Computed values

Hf₃FeSi₃ (No. 12) by r²SCAN -> volume of the unit cell (Z = 4) 448.3 Å³, volume per atom 16.01 Å³
TmFe₂Ge₂ (No. 139) by PET-OMat-S (machine-learned potential) (remark: doubtful: it relaxed to a cell whose proportions differ from the given one's by over 8%) -> conventional cell volume 158.4 Å³, number of formula units Z 2
Zn4S3Te (P3m1) by Stillinger-Weber (force field) -> unit cell volume (8 atoms) 177.6 Å³
RbPuO₄ (No. 14) by r²SCAN+U -> unit cell volume 406.6 Å³, number of atoms in the cell 24
Zn4TlP3 (P4/mmm) by r²SCAN -> unit cell volume (8 atoms) 159.0 Å³
La₄NiAl₃ (No. 25) by r²SCAN -> cell volume 221.8 Å³, number of formula units Z 1
Ta₃NbV₂N₆ (No. 174) by r²SCAN+SOC -> unit-cell volume (12 atoms) 128.0 Å³
Hf9Re4Be (P63/mmc) by r²SCAN -> cell volume V 534.8 Å³, number of formula units Z 2, volume per atom 19.10 Å³
AgGaTe₂ (No. 122) by HSE06 -> cell volume V 493.5 Å³, number of atoms in the cell 16, volume per atom 30.85 Å³
Fe₃Ni₄Zn (No. 47) by r²SCAN -> unit cell volume 90.80 Å³, number of atoms in the cell 8
MoMn₂ (No. 194) by r²SCAN -> cell volume (Z = 4) 162.4 Å³, volume per atom 13.53 Å³
HgZn3S2Se2 (Pmm2) by PBEsol -> volume of the unit cell (8 atoms) 177.4 Å³